DFT results

| Crystal | Symmetry | Functional | Result |
|---|---|---|---|
| MgLuNO | P4/mmm | HSE06 | volume of the unit cell 47.78 Å³; number of formula units Z 1 |
| AuPd2Sr4 | R-3m | PET-OMAD-S (machine-learned potential) | unit cell volume (hexagonal axes, Z = 3) 608.2 Å³ |
| Sn2Sc6C | Fm-3m | SevenNet-0 (machine-learned potential) | unit cell volume 730.5 Å³; number of formula units Z 4 |
| CsSb2F7 | C2/c | r2SCAN+rVV10 | unit cell volume (Z = 4) 694.0 Å³ |
| NiHf4S8 | C2/m | r2SCAN | unit-cell volume 518.7 Å³; number of atoms in the cell 26 |
| Ti2SrCaO6 | Pmm2 | MACE-MPA-0 (machine-learned potential) | conventional cell volume 122.5 Å³; number of formula units Z 1; volume per atom 12.25 Å³ |
| MnSiO3 | P21/c | r2SCAN+U | cell volume 460.4 Å³; number of formula units Z 8 |
| Sb2S3 | R-3m | PBE+D3(BJ) | unit cell volume (hexagonal axes, 15 atoms) 354.7 Å³ |
| Ni2Pd3PtFe2 | Amm2 | PET-OMat-S (machine-learned potential) | unit cell volume (16 atoms) 217.1 Å³ |
| Ra2Mg4Se5S | C2 | r2SCAN | volume of the unit cell 641.3 Å³; number of atoms in the cell 24 |
| Ni4RhTa | F-43m | PBEsol | unit-cell volume 283.3 Å³; number of formula units Z 4; volume per atom 11.81 Å³ |
| Cs2SnF6 | Fm-3m | LDA | conventional cell volume 667.5 Å³; number of formula units Z 4 |